Calculations on ABW-type AlRbSiO<sub>4</sub> with r²SCAN yield a root-mean-square displacement of Rb along one axis at 0 K of 0.055 Å, a root-mean-square displacement of Al along one axis at 0 K of 0.045 Å, a root-mean-square displacement of Si along one axis at 0 K of 0.042 Å and a root-mean-square displacement of O along one axis at 0 K of 0.063 Å. Calculations on SrMnO<sub>4</sub> (strontium manganate(VI)) in P2<sub>1</sub>/c with r²SCAN+U yield a root-mean-square displacement of Sr along one axis at 0 K of 0.044 Å, a root-mean-square displacement of Mn along one axis at 0 K of 0.041 Å and a root-mean-square displacement of O along one axis at 0 K of 0.068 Å. Calculations on LaMgO<sub>6</sub>RuSr in No. 7 with r²SCAN yield a root-mean-square displacement of Sr along one axis at 0 K of 0.040 Å, a root-mean-square displacement of La along one axis at 0 K of 0.035 Å, a root-mean-square displacement of Mg along one axis at 0 K of 0.047 Å, a root-mean-square displacement of Ru along one axis at 0 K of 0.029 Å and a root-mean-square displacement of O along one axis at 0 K of 0.058 Å. Calculations on GaNa<sub>3</sub>S<sub>3</sub> in P2<sub>1</sub>/c with r²SCAN yield a root-mean-square displacement of Na along one axis at 0 K of 0.077 Å, a root-mean-square displacement of Ga along one axis at 0 K of 0.046 Å and a root-mean-square displacement of S along one axis at 0 K of 0.062 Å. Calculations on Ag3NbTe2S2 in Cmm2 with r²SCAN+rVV10 yield a root-mean-square displacement of Ag along one axis at 0 K of 0.051 Å, a root-mean-square displacement of Nb along one axis at 0 K of 0.037 Å, a root-mean-square displacement of Te along one axis at 0 K of 0.043 Å and a root-mean-square displacement of S along one axis at 0 K of 0.054 Å. Calculations on NiMg<sub>14</sub>CaO<sub>16</sub> in Pmmm with r²SCAN+U yield a root-mean-square displacement of Ca along one axis at 0 K of 0.039 Å, a root-mean-square displacement of Mg along one axis at 0 K of 0.048 Å, a root-mean-square displacement of Ni along one axis at 0 K of 0.037 Å and a root-mean-square displacement of O along one axis at 0 K of 0.052 Å. With r²SCAN+rVV10, we obtain for Sr3TaP3O in Pnma a root-mean-square displacement of Sr along one axis at 0 K of 0.043 Å, a root-mean-square displacement of Ta along one axis at 0 K of 0.031 Å, a root-mean-square displacement of P along one axis at 0 K of 0.053 Å and a root-mean-square displacement of O along one axis at 0 K of 0.056 Å. Calculations on YSi<sub>3</sub> in I4/mmm with r²SCAN yield a root-mean-square displacement of Y along one axis at 0 K of 0.040 Å and a root-mean-square displacement of Si along one axis at 0 K of 0.053 Å. With r²SCAN, we obtain for Ca<sub>2</sub>Sb<sub>2</sub>O<sub>7</sub> (calcium pyroantimonate) in Fd-3m a root-mean-square displacement of Ca along one axis at 0 K of 0.047 Å, a root-mean-square displacement of Sb along one axis at 0 K of 0.027 Å and a root-mean-square displacement of O along one axis at 0 K of 0.054 Å. With r²SCAN+U, we obtain for MoAlIn<sub>2</sub>O<sub>6</sub> in R3 a root-mean-square displacement of In along one axis at 0 K of 0.032 Å, a root-mean-square displacement of Al along one axis at 0 K of 0.043 Å, a root-mean-square displacement of Mo along one axis at 0 K of 0.030 Å and a root-mean-square displacement of O along one axis at 0 K of 0.052 Å. With r²SCAN+U, we obtain for CoB2O4 in C2/c a root-mean-square displacement of Co along one axis at 0 K of 0.040 Å, a root-mean-square displacement of B along one axis at 0 K of 0.049 Å and a root-mean-square displacement of O along one axis at 0 K of 0.048 Å. Calculations on Cs<sub>3</sub>B<sub>12</sub>H<sub>12</sub>Br in R-3m with r²SCAN yield a root-mean-square displacement of Cs along one axis at 0 K of 0.053 Å, a root-mean-square displacement of B along one axis at 0 K of 0.066 Å, a root-mean-square displacement of H along one axis at 0 K of 0.138 Å and a root-mean-square displacement of Br along one axis at 0 K of 0.057 Å. Calculations on γ-selenium dioxide in Pmc2<sub>1</sub> with r²SCAN+rVV10 yield a root-mean-square displacement of Se along one axis at 0 K of 0.043 Å and a root-mean-square displacement of O along one axis at 0 K of 0.066 Å. Calculations on Ba<sub>3</sub>As<sub>2</sub>P in P-62m with r²SCAN+rVV10 yield a root-mean-square displacement of Ba along one axis at 0 K of 0.040 Å, a root-mean-square displacement of As along one axis at 0 K of 0.047 Å and a root-mean-square displacement of P along one axis at 0 K of 0.058 Å. Calculations on skutterudite rhodium triantimonide with r²SCAN yield a root-mean-square displacement of Rh along one axis at 0 K of 0.032 Å and a root-mean-square displacement of Sb along one axis at 0 K of 0.034 Å. With r²SCAN+rVV10, we obtain for NaCl-type strontium telluride a root-mean-square displacement of Sr along one axis at 0 K of 0.045 Å and a root-mean-square displacement of Te along one axis at 0 K of 0.041 Å.